Simulation summary

orthorhombic scandium orthoniobate in No. 30 was studied in r2SCAN+U, where its unit cell volume equals 140.2 Å³ and its number of atoms in the cell equals 12.